Simulation summary

According to SevenNet-0 (machine-learned potential), Ba₆Ru₂N₆O [R3̄] has a volume of the conventional unit cell (hexagonal axes) of 1006 Å³ and a number of atoms in the cell of 45.
According to r2SCAN meta-GGA, Sr₂CuPaO₆ [P2₁/c] has a volume of the conventional unit cell of 273.2 Å³ and a number of formula units Z of 2.